{"compound": "Ba2RuNbO6", "space_group": "P4/mmm", "method": "MACE-MPA-0 (machine-learned potential)", "unit cell volume [Å³]": 140.5, "number of atoms in the cell": 10}
{"compound": "Li₃Te₂", "space_group": "P4mm, no. 99", "method": "AM05", "unit cell volume (Z = 1) [Å³]": 120.3}
{"compound": "CaB₆ (calcium boride)", "space_group": "Pm-3m, no. 221", "method": "r2SCAN", "unit cell volume (Z = 1) [Å³]": 70.94, "volume per atom [Å³]": 10.13}
{"compound": "CsLiSO", "space_group": "P3m1, no. 156", "method": "revTPSS", "unit cell volume (Z = 2) [Å³]": 207.7}